First-principles data

Task: estimate the r²SCAN result for Sc3IF8 (space group P4/mmm, tetragonal).
Answer: total (electronic + ionic) dielectric constant 8.5